CaCu2O3 (Pmmn), +1% biaxial strain in the (001) plane, other dimensions held
functional: r²SCAN
density of states within about 0.4 eV of the Fermi energy: 0.284 states/eV per atom
E(ε) − E(0): 1.924 meV atom⁻¹
average in-plane stress (σ_xx + σ_yy)/2 (tensile > 0): 2.452 GPa